DFT results

[hybrid DFT (HSE06)] aluminum nitride, -2.25% biaxial strain parallel to (112̄0): calculated band gap = 5.8 eV [lab value: unstrained AlN (hexagonal, P63mc): band gap 6.28 eV (0 K)]
[DFT (r2SCAN)] PrRe₂Si₂ (Imma, No. 74): atomic volume = 18 Å^3/atom